DFT results

With r2SCAN+U, we obtain for BaNdMn2O5 [P4/mmm] (remark: 4f moments left out) a normalized volume derivative of the magnetic moment, (V/M)(dM/dV) of 0.25 and a bulk modulus −V(∂P/∂V) of 126 GPa. With DFT (r2SCAN), we obtain for Co2PtSi2 [P4/mbm] a normalized volume derivative of the magnetic moment, (V/M)(dM/dV) of 4.08 and a bulk modulus −V(∂P/∂V) of 235 GPa. Calculations on YCo4Sn4Ge2 [I-42m] with DFT (r2SCAN) yield a normalized volume derivative of the magnetic moment, (V/M)(dM/dV) of 3.24 and a bulk modulus −V(∂P/∂V) of 120 GPa. With DFT (r2SCAN), we obtain for BaSr2Ca9 [P4/mmm] a normalized volume derivative of the magnetic moment, (V/M)(dM/dV) of 3.06 and a bulk modulus −V(∂P/∂V) of 15.2 GPa. With DFT (r2SCAN), we obtain for Fe8Si [I4/mmm] a normalized volume derivative of the magnetic moment, (V/M)(dM/dV) of 0.67 and a bulk modulus −V(∂P/∂V) of 166 GPa. With DFT (r2SCAN), we obtain for Au2NbVS4 [P-6m2] a normalized volume derivative of the magnetic moment, (V/M)(dM/dV) of 4.89 and a bulk modulus −V(∂P/∂V) of 82.8 GPa. With DFT (r2SCAN), we obtain for TaMnCo4 [F-43m] a normalized volume derivative of the magnetic moment, (V/M)(dM/dV) of 0.95 and a bulk modulus −V(∂P/∂V) of 201 GPa. With DFT (r2SCAN), we obtain for Ti3Ir2Pd [P4/mmm] a normalized volume derivative of the magnetic moment, (V/M)(dM/dV) of 1.97 and a bulk modulus −V(∂P/∂V) of 205 GPa.